Computed values

- orthorhombic Hf2Rh3Pd3 (No. 47): r2SCAN elastic constant C44 129 GPa, elastic constant C55 130 GPa, elastic constant C66 126 GPa
- monoclinic CaY2Co4Ga2 (No. 12): r2SCAN elastic constant C46 6.3 GPa
- hexagonal LaIr5 (No. 191): r2SCAN elastic constant C11 314 GPa, elastic constant C12 193 GPa, elastic constant C13 172 GPa, elastic constant C33 483 GPa, elastic constant C44 98.3 GPa
- monoclinic HgCd2Te3 (No. 9): r²SCAN+rVV10 elastic constant C11 64.9 GPa, elastic constant C12 33.7 GPa, elastic constant C13 29.8 GPa, elastic constant C22 64.9 GPa, elastic constant C23 29.9 GPa, elastic constant C33 69.1 GPa
- tetragonal Pd3Cu2Ag (No. 123): r2SCAN elastic constant C11 208 GPa, elastic constant C12 116 GPa, elastic constant C13 155 GPa, elastic constant C33 171 GPa, elastic constant C44 84.2 GPa, elastic constant C66 49.7 GPa
- monoclinic Mg3CuGa3 (No. 12): r2SCAN elastic constant C11 120 GPa, elastic constant C12 38.0 GPa, elastic constant C13 47.5 GPa, elastic constant C22 103 GPa, elastic constant C23 42.1 GPa, elastic constant C33 99.0 GPa
- monoclinic La6CoPd2 (No. 14): r2SCAN elastic constant C46 0.0 GPa
- triclinic C12H10Dy2O16 (No. 2): r²SCAN+rVV10 elastic constant C11 57.7 GPa, elastic constant C12 45.3 GPa, elastic constant C13 34.0 GPa, elastic constant C22 101 GPa, elastic constant C23 59.3 GPa, elastic constant C33 121 GPa
- monoclinic Rb3GeS3 (No. 12): r²SCAN+rVV10 elastic constant C46 -2.3 GPa
- monoclinic calcium pyrophosphate (No. 12): r2SCAN elastic constant C44 63.9 GPa, elastic constant C55 66.5 GPa, elastic constant C66 39.8 GPa, elastic constant C15 -20.6 GPa, elastic constant C25 28.7 GPa, elastic constant C35 7.6 GPa
- Ca2NiPd2 (Immm): r2SCAN elastic constant C44 20.8 GPa, elastic constant C55 17.0 GPa, elastic constant C66 47.4 GPa
- monoclinic CrTaTe4 (No. 12): r²SCAN+rVV10 elastic constant C44 26.4 GPa, elastic constant C55 13.7 GPa, elastic constant C66 22.0 GPa, elastic constant C15 -3.8 GPa, elastic constant C25 -4.2 GPa, elastic constant C35 -12.0 GPa
- MgPdZn (Cmcm): r2SCAN elastic constant C11 121 GPa, elastic constant C12 89.1 GPa, elastic constant C13 97.8 GPa, elastic constant C22 148 GPa, elastic constant C23 66.5 GPa, elastic constant C33 134 GPa
- Y3Co3Al (Cmcm): r2SCAN elastic constant C11 138 GPa, elastic constant C12 61.4 GPa, elastic constant C13 59.9 GPa, elastic constant C22 99.5 GPa, elastic constant C23 63.6 GPa, elastic constant C33 126 GPa
- orthorhombic Y3Al3Si (No. 44): r2SCAN elastic constant C11 155 GPa, elastic constant C12 50.1 GPa, elastic constant C13 35.3 GPa, elastic constant C22 87.3 GPa, elastic constant C23 46.7 GPa, elastic constant C33 169 GPa
- monoclinic LaCuMgTe3 (No. 11): r²SCAN+rVV10 elastic constant C44 25.1 GPa, elastic constant C55 24.9 GPa, elastic constant C66 31.9 GPa, elastic constant C15 -4.1 GPa, elastic constant C25 -2.4 GPa, elastic constant C35 -5.7 GPa